Simulation summary

CsTaCl₂F₄ [#132] by r²SCAN => energy above the convex hull 26 meV per atom, E_coh 4.80 eV per atom, D_calc 3.74 g/cc, SOC-corrected formation energy -2.950 eV per atom
rubidium erbium oxide (RbErO₂) [#166], temp. 600 K by r²SCAN => a-axis phonon thermal conductivity κ_ph 4.7 W m-1 K-1, b-axis lattice thermal conductivity 4.7 W m-1 K-1, κ_L along c 2.3 W m-1 K-1
3C-Ag(100)/cubic ScN(100) Schottky contact by r2SCAN+rVV10 with HSE06 band edges (remark: this method failed a lab check: a barrier's change between two metals on one substrate) => n-type Schottky barrier height -0.03 eV, p-type Schottky barrier height 0.95 eV
TaFeNi₂ intermetallic [#38] by PBEsol+DMFT => long-time d-shell moment in the paramagnet (maximum over sites) 0.773 μ_B, largest instantaneous d-shell moment m_inst 1.902 μ_B, quasiparticle mass enhancement 1.847
V₅MoFe₄ intermetallic [#123] by r²SCAN => C_abs/V of a small sphere in water (400–700 nm) 10 μm²/μm³, C_abs/V of a small sphere in water (700–1350 nm) 5.1 μm²/μm³
ordered Zr₀.₅Ti₀.₅Zn₃ [#187] by r²SCAN => EFG tensor eigenvalue V_zz for Zr 5.38 ×10²¹ V/m², EFG asymmetry parameter η at the Zr site 0.00, Zr NQCC (absolute value) 22.9 MHz, frequency of the uppermost Zr NQR line 6.87 MHz, EFG tensor eigenvalue V_zz for Ti 1.44 ×10²¹ V/m², EFG asymmetry parameter η at the Ti site 0.00
gadolinium ruthenium iridium boride (Gd₂Ru₂Ir₃B₄) [#69] by r²SCAN => net magnetic moment μ 1.24 μ_B/atom
BaRu3Ni2 [P6/mmm] by PBEsol => minimum optical phonon frequency ω_min at the Γ point (imaginary modes negative) -143.1 cm-1
Ca₂Cu₂OI₅ [#12] by r2SCAN+rVV10 => net magnetic moment μ 0.00 μ_B/atom
monoclinic HfO₂, point defect Nᵢ, under the most favorable growth conditions for the defect by r2SCAN with HSE06 band edges (remark: further charges may be stable) => formation energy at the VBM for charge state +2 1.52 eV, formation energy at the VBM for charge state +1 3.31 eV, formation energy at the VBM for charge state 0 5.68 eV, formation energy at the VBM for charge state -1 8.12 eV, formation energy at the VBM for charge state -2 12.35 eV
LaPd₄Zn intermetallic [#65] by MACE-MPA-0 (machine-learned potential) (remark: without LO-TO splitting) => top zone-centre optical mode 220 cm-1
Cs₃AsTe₃ [#12] by r2SCAN+rVV10 => EFG tensor eigenvalue V_zz for As -10.5 ×10²¹ V/m², EFG asymmetry parameter η at the As site 0.03, As NQCC (absolute value) 79.2 MHz, frequency of the uppermost As NQR line 39.6 MHz
ScCu₂Al₂ intermetallic [#139] by r²SCAN => g(E_F) 0.45 per eV per atom
Ta₃Te₂Se₄ [#156] by HSE06 => maximum absolute site-projected moment within Ta spheres 0.44 μ_B
BaPuO₄(OH)·H₂O [#2] by r²SCAN => energy separation to the next valence band of the same spin 0.01 eV, magnitude of the VBM offset between spin channels 0.00 eV
ScSb₃Se₄Te₂, 2D sheet, uniaxially strained in-plane by +1%, normal to a shortest lattice vector by LDA => calculated E_g 0.86 eV